r2SCAN gives HgZn2O3 (C2/c) a volume of the conventional unit cell (24 atoms) of 332.9 Å³.

revTPSS gives cubic TiRh2Zn (No. 225) a volume of the conventional unit cell (16 atoms) of 217.2 Å³ and a volume per atom of 13.57 Å³.